Calculated properties

DFT-PBEsol predicts that orthorhombic intermetallic HfZrCo2Zn in Imm2 (+1.5% [010] uniaxial strain) has a lowest Γ-point phonon frequency excluding acoustic modes (imaginary reported as negative) of 134.0 cm^-1.

MACE-MPA-0 (machine-learned potential) gives tetragonal Zn2GeTe4 in I-42m a lowest Γ-point phonon frequency excluding acoustic modes (imaginary reported as negative) of 50.44 cm^-1.

EAM (force field) predicts that tetragonal intermetallic AgCu5 in P4/mmm (-1.5% [110] uniaxial strain) has a lowest Γ-point phonon frequency excluding acoustic modes (imaginary reported as negative) of 74.38 cm^-1.

rVV10 gives rhombohedral Ba2TeI2 in R-3m a lowest Γ-point phonon frequency excluding acoustic modes (imaginary reported as negative) of 41.50 cm^-1.

DFT-r2SCAN predicts that trigonal magnesium lanthanum sulfide (Mg2LaS3) in P-3m1 has a lowest Γ-point phonon frequency excluding acoustic modes (imaginary reported as negative) of 106.8 cm^-1.

DFT-PBEsol gives orthorhombic intermetallic Nb3Cu in Cmmm a lowest Γ-point phonon frequency excluding acoustic modes (imaginary reported as negative) of 89.47 cm^-1, a λ_e-ph of 0.608 and an electronic mean free path ℓ at room temperature of 4.962 nm.

MACE-MPA-0 (machine-learned potential) predicts that rhombohedral CsMgN3O6 in R3 has a lowest Γ-point phonon frequency excluding acoustic modes (imaginary reported as negative) of 75.79 cm^-1.

PET-MAD-S 1.6 (machine-learned potential) predicts that tetragonal ZrTiGe2Se2 in P4mm has a lowest Γ-point phonon frequency excluding acoustic modes (imaginary reported as negative) of 104.8 cm^-1.